Computed values

Compound, Symmetry, System, Method, Remark, Surface formation energy [J/m²]
SrHOCl, P6_3mc, "(11-20) face, thickness t = 4.1 Å", r2SCAN+D4, doubtful: it includes the strain energy of another functional's geometry, 0.5
Cu2GeS3 (copper germanium sulfide), Imm2, (101) face, r²SCAN, -, 0.4